First-principles data

Within r2SCAN meta-GGA, tetragonal La₅Rh₂Ag intermetallic (I4/mcm, tetragonal) is found to have a resistivity–mean free path product along the worst axis of 25.9 ×10⁻¹⁶ Ω m² and a current spin polarization of -4 %.
Within r2SCAN+rVV10, rhombohedral Hf₅P₂Te₄ (R3̄m, rhombohedral) is found to have a resistivity–mean free path product along the worst axis of 216 ×10⁻¹⁶ Ω m².
Within r2SCAN meta-GGA, hexagonal Zr₄Al₃ intermetallic (P6/mmm, hexagonal) is found to have a resistivity–mean free path product along the worst axis of 21.9 ×10⁻¹⁶ Ω m².
orthorhombic scandium hafnium boride (ScHfB₄) (Immm, orthorhombic) was studied in r2SCAN meta-GGA, where its resistivity–mean free path product along the worst axis equals 14.8 ×10⁻¹⁶ Ω m².
Within r2SCAN meta-GGA, orthorhombic lanthanum copper germanide (La₄CuGe₈) (Pmm2, orthorhombic) is found to have a resistivity–mean free path product along the worst axis of 303 ×10⁻¹⁶ Ω m².
Within r2SCAN meta-GGA, monoclinic Sr₂Mg₂Ga intermetallic (C2/c, monoclinic) is found to have a resistivity–mean free path product along the worst axis of 50.9 ×10⁻¹⁶ Ω m².
Within r2SCAN meta-GGA, tetragonal Ba₂Au₃Ga₄Sn intermetallic (P4̄m2, tetragonal) is found to have a resistivity–mean free path product along the worst axis of 35.1 ×10⁻¹⁶ Ω m².
Sc7Rh2S2 (Imm2) was studied in r2SCAN meta-GGA, where its resistivity–mean free path product along the worst axis equals 76.7 ×10⁻¹⁶ Ω m².
Within r2SCAN meta-GGA, monoclinic scandium rhodium silicide (Sc₂RhSi₃) (Cm, monoclinic) is found to have a resistivity–mean free path product along the worst axis of 19.2 ×10⁻¹⁶ Ω m².
SrIrInGa (R3m) was studied in r2SCAN meta-GGA, where its resistivity–mean free path product along the worst axis equals 70.2 ×10⁻¹⁶ Ω m².
Within r2SCAN meta-GGA, hexagonal CaCu₂Al₃ intermetallic (P6/mmm, hexagonal) is found to have a resistivity–mean free path product along the worst axis of 15.8 ×10⁻¹⁶ Ω m².
Within r2SCAN meta-GGA, tetragonal Sr₂Ag₃InAl₄ intermetallic (P4̄m2, tetragonal) is found to have a resistivity–mean free path product along the worst axis of 23.5 ×10⁻¹⁶ Ω m².